[r²SCAN+rVV10] ReAg3Br7 in #8: electron effective mass m* = 2.50 mₑ
[r²SCAN+rVV10 with HSE06 band edges] monolayer GaS stacked on monolayer PbFI (remark: this method failed a lab check: barrier for holes): hole barrier from PbFI into GaS = -0.111 eV
[r²SCAN+U] SnMnBa2O6 in #225: splitting between the top valence band and the next same-spin band = 0.00 eV
[DFT (r2SCAN)] Pd5Al2Ge in Pbam: palladium 4d occupation number per atom = 9.3, normalized first moment of the occupied Pd 4d projected density of states about E_F = -3.71 eV, aluminum 3p occupation number per atom = 2.0, normalized first moment of the occupied Al 3p projected density of states about E_F = -4.16 eV, germanium 4s occupation number per atom = 1.3, normalized first moment of the occupied Ge 4s projected density of states about E_F = -9.92 eV